{"compound": "orthorhombic Sc2Sn3TeO12", "space_group": "Cmm2", "method": "r2SCAN", "formation enthalpy [eV per atom]": -2.24}
{"compound": "SmGa2", "space_group": "P6/mmm", "method": "r2SCAN", "remark": "4f moments left out", "net magnetic moment μ [μB/atom]": 0.00}
{"compound": "paraguanajuatite (bismuth(III) selenide)", "system": "-4.5% strain applied along the [0001] axis", "method": "LDA", "lowest optical-branch frequency at the BZ center (negative for an imaginary mode) [cm-1]": 47.42}
{"compound": "tetragonal NiScON", "space_group": "P4/mmm", "method": "r2SCAN and PBEsol+U", "high-frequency dielectric constant ε∞": 8.99, "ε_ionic": 17.6, "RI": 3.00, "optical birefringence": 0.371, "sub-bandgap reflectance": 0.250, "electronic dipole polarizability [Å³ per formula unit]": 7.09}
{"compound": "C10H10N4", "space_group": "P-1", "method": "r2SCAN+rVV10", "theoretical VBM–CBM gap [eV]": 2.62}
{"compound": "orthorhombic InGa2P3", "space_group": "Cmc2_1", "system": "under biaxial strain of +2.4% in the (100) plane, other dimensions fixed", "method": "r2SCAN", "lowest optical-branch frequency at the BZ center (negative for an imaginary mode) [cm-1]": 58.25}
{"compound": "tetragonal NbVCu2Si4", "space_group": "P4mm", "method": "r2SCAN", "Im ε_inter at ħω = 3 eV": 21, "Im ε_inter at ħω = 5 eV": 15}
{"compound": "monoclinic Cu2CdSnTeSe3", "space_group": "Cm", "system": "cadmium vacancy (V_Cd), growth conditions giving the lowest defect formation energy", "method": "r2SCAN+rVV10 with HSE06 band edges", "remark": "further charges may be stable", "defect formation energy at the valence band maximum (q = -2) [eV]": 1.65}
{"compound": "Ti5W3", "space_group": "P4/mmm", "method": "PBEsol", "density of states within about 0.2 eV of the Fermi energy [states/eV per atom]": 1.611, "G_VRH [GPa]": 43.75, "E_Hill [GPa]": 120.3, "stiffness matrix element C11 [GPa]": 235.2, "stiffness matrix element C12 [GPa]": 136.7, "stiffness matrix element C13 [GPa]": 127.0}
{"compound": "Mg3MnCo4Ni", "space_group": "Imma", "system": "(010) surface", "method": "RPBE", "remark": "on the Mn side of (010), next to Co and Mn", "RPBE energy barrier for N2 dissociation from the molecularly adsorbed state [eV]": 1.35, "DFT-RPBE transition state energy for dissociative chemisorption of N2 [eV]": 0.89}
{"compound": "rhombohedral SrCu4As2", "space_group": "R-3m", "system": "gap: HSE06", "method": "Meep, on r2SCAN+rVV10", "mask's best-focus shift between two pitches [nm]": 5.6, "dense-line contrast of the mask [%]": 96.0}
{"compound": "trigonal KNi(SO4)2", "space_group": "P-3", "method": "HSE06", "theoretical VBM–CBM gap [eV]": 1.15}
{"compound": "tetragonal Au4Ag5", "space_group": "I4/mmm", "system": "(1 1 0)-oriented surface, 12.2 Å thick film", "method": "r2SCAN", "work function [eV]": 4.67}
{"compound": "orthorhombic Cr2NiPt6", "space_group": "Fmmm", "method": "r2SCAN", "logarithmic volume derivative of the magnetic moment": 1.16, "inverse volume compressibility [GPa]": 229}
{"compound": "tetragonal CdZnI4", "space_group": "P-4m2", "method": "DSH", "theoretical largest energy gap near the Fermi level [eV]": 4.244, "theoretical HOMO-LUMO energy gap ΔEHL [eV]": 4.244}
{"compound": "monoclinic Rb3PmTb2Se6", "space_group": "C2/m", "method": "HSE06", "remark": "4f levels left out", "theoretical VBM–CBM gap [eV]": 2.67}